| Compound | Space group | System | Method | Remark | Result |
|---|---|---|---|---|---|
| SrZn3Al2 | P6/mmm | - | r2SCAN | - | density 4.93 g/cm³; energy above competing phases 105 meV/atom; cohesive energy 2.42 eV/atom; states at Fermi level 0.27 per eV per atom |
| ZnPt₂Se₃ | #164 | - | r2SCAN | - | states at the Fermi level per eV per atom of its element (Zn 3d) 0.003; states at the Fermi level per eV per atom of its element (Pt 5d) 0.066; states at the Fermi level per eV per atom of its element (Se 4p) 0.080 |
| Zr₃In | #139 | - | r2SCAN | - | wavelength (dip in reflectance) 450 nm; reflectance (dip in reflectance) 50 % |
| Cs₂CuAuBr₂Cl₄ | #139 | - | r2SCAN+rVV10 | - | mean Bader charge (Cs) 0.87 e; mean Bader charge (Cu) 0.72 e; mean Bader charge (Au) 0.73 e; mean Bader charge (Br) -0.58 e; mean Bader charge (Cl) -0.50 e |
| AuHfN | #59 | - | r2SCAN | - | field gradient's asymmetry (Hf) 0.35; field gradient Vzz (N) 1.02 ×10²¹ V/m²; field gradient's asymmetry (N) 0.26 |
| Rb₂PrHoO₄ | #10 | - | r2SCAN | - | electron mass (at 5° from [10−1]) 0.51 m_e; electron mass (at 12° from [101]) 0.70 m_e; electron mass (along b) 0.72 m_e |
| YCoAl₂ | #65 | - | r2SCAN | The state that began with all its spins parallel has lost its moments, and lies 66 meV per spin above this order in r2SCAN, which is far less than parallel spins do in the model. So its spins don't follow the model, and none of these values can be relied on | mean spins with what they induce (Co) 0.90 μB |
| ThNiSn(110) [F-43m] with a TiIr₃(110) [Pm-3m] overlayer | - | - | r2SCAN+rVV10 | - | shortest distance across 2.51 Å; interface dipole 1.22 eV |
| ordered Mg₀.₅Hg₀.₅Se | #156 | mobile holes (h⁺) | HSE06 + SOC | - | Seebeck coefficient at 600 K (doping 1e+18 per cm³) 575 μV/K; Seebeck coefficient at 600 K (doping 1e+19 per cm³) 380 μV/K; Seebeck coefficient at 600 K (doping 1e+20 per cm³) 207 μV/K; Seebeck coefficient at 600 K (doping 1e+21 per cm³) 81 μV/K |
| melt-quenched amorphous 81HfO₂–19BaO (mol%) | - | - | r2SCAN | a learned potential made the glass | static dielectric constant 17.385 |
| Mg₅Be₇As₈ | #156 | - | r2SCAN+rVV10 | - | density 3.96 g/cm³; cohesive energy 3.49 eV/atom |
| MnCoIr₆ | #123 | - | r2SCAN | - | absorption of a small sphere in water (400 to 700 nm) 7.5 μm²/μm³; absorption of a small sphere in water (700 to 1350 nm) 2.4 μm²/μm³ |
| Cs₂CeCuF₆ | #225 | - | r2SCAN+U | - | volume 19 Å³ per atom |
| CoWO₃(SeO₄) | #59 | - | r2SCAN+U+rVV10 | - | density 5.60 g/cm³; energy above competing phases 49 meV/atom |
| ordered RuSe₀.₅S₁.₅ | #4 | mobile holes (h⁺) | r2SCAN + SOC | The undoped crystal's own electrons and holes change the coefficient by 10 μV/K or more up to 10¹⁸ per cm³ at 600 K and up to 10²⁰ at 900 K, and the second set's often at heavier doping and lower temperature too. Those values, of which some even have their sign reversed, hang on the gap, and on giving electrons and holes the same relaxation time. r2SCAN usually makes a gap too narrow. HSE06 gives these bands a gap of 1.45 eV | Seebeck coefficient at 900 K (doping 1e+18 per cm³) -278 μV/K; Seebeck coefficient at 900 K (doping 1e+19 per cm³) 68 μV/K; Seebeck coefficient at 900 K (doping 1e+20 per cm³) 475 μV/K; Seebeck coefficient at 900 K (doping 1e+21 per cm³) 294 μV/K |
| Ga₂GeS(101) slab | #122 | a half-occupied layer of Ga termination above Ge, Ga and Ge, from the bulk band edges | r2SCAN | - | surface ionization energy 5.0 eV |
| FeIn(BO3)2 | R-3 | - | HSE06 | - | calculated band gap 3.7 eV |
| Cs2MoI3Br3 | P-3m1 | +2% biaxial strain in the (0001) plane | rMGGAC | doubtful | largest spin moment on one atom 1.828 μB |
| Mg₃MoN₄ | #12 | - | HSE06 | - | calculated least direct gap 3.22 eV; calculated band gap with spin-orbit coupling 2.71 eV |
| Cu2HgGeTeSe3 | Cm | - | r2SCAN+rVV10 | - | rms displacement at 298 K (Ge, a) 0.103 Å; rms displacement at 298 K (Ge, b) 0.106 Å; rms displacement at 298 K (Ge, c) 0.102 Å; rms displacement at 298 K (Te, a) 0.108 Å; rms displacement at 298 K (Te, b) 0.118 Å; rms displacement at 298 K (Te, c) 0.119 Å |
| NiSiP | #216 | - | r2SCAN | - | volume 14 Å³ per atom |
| tetragonal yttrium niobate | - | - | LAK | doubtful: it includes the strain energy of another functional's geometry | energy of formation -3.6 eV per atom |
| aluminum arsenite(0001) slab | #148 | - | band alignment in G0W0 (on r2SCAN's bands) | - | surface ionisation energy by G0W0 7.59 eV; surface electron affinity by G0W0 1.10 eV |
| Na3B6O10Br | Pnma | - | r2SCAN | - | elastic constant (C44) 34.2 GPa; elastic constant (C55) 34.3 GPa; elastic constant (C66) 35.2 GPa |
| ScHfBi | #129 | - | HSE06 | doubtful: it includes the strain energy of another functional's geometry | energy of formation -0.5 eV per atom |
| MgGa2SeSTe2 | P1 | - | PBEsol | - | longitudinal speed of sound in a polycrystal 3.540 km/s; transverse speed of sound in a polycrystal 1.965 km/s; elastic Debye temperature 216.3 K |
| Pt₂Au | #139 | - | r2SCAN | - | states at the Fermi level 1.19 per eV per atom |
| SrCuGaF₆ | #5 | - | r2SCAN | signs depend on the cell's orientation | second-harmonic coefficient (d22) -5.25 pm/V; second-harmonic coefficient (d16) -0.39 pm/V; second-harmonic coefficient (d23) -0.36 pm/V; second-harmonic coefficient (d14) 0.07 pm/V |
| La₄MgAgZn₂ | #166 | - | r2SCAN | - | daylight through a 10 nm film 24 %; width of hyperbolic range 0.00 eV; mean interband ε2 from 800 to 2500 nm 33 |
| Fe5CoSi2 | P-4m2 | - | SOGGA11 | - | volume 11 Å³ per atom |
| C11H11BrO2S | P-1 | - | r2SCAN+rVV10 | - | mean electron mass 3.70 electron masses |
| TaMn2 | P63/mmc | - | r2SCAN | - | calculated band gap 0.0 eV |